crystal & symmetry & method & result \\
\hline
NaMgVO4 & Pnma & r²SCAN & volume of the conventional unit cell 338.0 Å³; number of formula units Z 4 \\
NdOI & P4/nmm, No. 129 & rev-vdW-DF2 & volume of the conventional unit cell 147.8 Å³; number of formula units Z 2 \\
Cu$_2$SiTe$_3$ & Imm2, No. 44 & HSE06 & volume of the conventional unit cell 315.4 Å³; number of atoms in the cell 12 \\
nickel hafnium nitride NiHf$_2$N$_2$ & I4/mmm, No. 139 & r²SCAN & volume of the conventional unit cell (Z = 2) 116.8 Å³ \\
NaBiTi2O6 & C2/m & PBEsol & volume of the conventional unit cell (Z = 2) 304.0 Å³ \\
AcTlSi & Imma & r²SCAN & volume of the conventional unit cell (Z = 4) 339.1 Å³ \\
tin sulfide Sn$_5$S$_6$ & C2/m, No. 12 & MACE-MPA-0 (machine-learned potential) & volume of the conventional unit cell 598.3 Å³; number of formula units Z 2 \\
tungsten titanium nitride W$_5$TiN$_6$ & P3m1, No. 156 & PET-OMat-S (machine-learned potential) & volume of the conventional unit cell 143.4 Å³; number of formula units Z 1; volume per atom 11.95 Å³ \\
niobium selenide Nb$_3$Se$_2$ & R$\bar{3}$m, No. 166 & r²SCAN & volume of the conventional unit cell (hexagonal axes) 282.3 Å³; number of formula units Z 3 \\
BC8 Sn & - & r²SCAN & volume of the conventional unit cell (16 atoms) 514.5 Å³ \\
Al$_3$ScAs$_4$S$_{16}$ & I$\bar{4}$, No. 82 & PBEsol & volume of the conventional unit cell (48 atoms) 1146 Å³ \\
HgBiS$_2$Cl & Pnma, No. 62 & r2SCAN+rVV10 & volume of the conventional unit cell 479.0 Å³; number of atoms in the cell 20; volume per atom 23.95 Å³ \\
Re$_2$Fe$_7$ intermetallic & P$\bar{3}$m1, No. 164 & r²SCAN & volume of the conventional unit cell (9 atoms) 112.5 Å³ \\
Li2AuSb & F-43m & PBE & volume of the conventional unit cell 288.5 Å³; number of formula units Z 4 \\
zinc-blende SiGe & - & r²SCAN & volume of the conventional unit cell 170.4 Å³; number of formula units Z 4; volume per atom 21.29 Å³ \\
aluminum gallium nitride AlGa$_3$N$_4$ & P$\bar{4}$3m, No. 215 & r²SCAN & volume of the conventional unit cell 89.43 Å³; number of formula units Z 1 \\
Be2Rh2Dy & P-3m1, #164 & PBE & volume of the conventional unit cell (5 atoms) 79.60 Å³ \\
titanium platinum silicide TiPtSi & P$\bar{6}$2m, No. 189 & PBEsol & volume of the conventional unit cell (Z = 3) 131.4 Å³ \\
CuPd16Se31 & P1 & r²SCAN & volume of the conventional unit cell 989.3 Å³; number of formula units Z 1 \\
cobalt platinum silicide CoPtSi$_2$ & Pmc2$_1$, No. 26 & r²SCAN & volume of the conventional unit cell 105.5 Å³; number of formula units Z 2 \\
hafnium tantalum carbide Hf$_2$TaC$_3$ & I4/mmm, No. 139 & PBE & volume of the conventional unit cell 144.7 Å³; number of atoms in the cell 12 \\
ReRhAs$_2$Te$_2$ & P2$_1$, No. 4 & r²SCAN & volume of the conventional unit cell 245.9 Å³; number of formula units Z 2 \\
Li3Cu & Fm-3m & rMS-RPBEl & volume of the conventional unit cell (Z = 4) 251.7 Å³ \\
tantalum zirconium titanium silicide TaZr$_2$TiSi$_8$ & Amm2, No. 38 & r²SCAN & volume of the conventional unit cell 374.5 Å³; number of formula units Z 2; volume per atom 15.60 Å³ \\